Simulation summary

Q: What does DFT (r2SCAN) give for trigonal Mn$_{2}$Ga$_{3}$ [P$\bar{3}$m1, No. 164]?
A: The unit cell volume is 79.85 Å³, the number of formula units Z is 1 and the volume per atom is 15.97 Å³.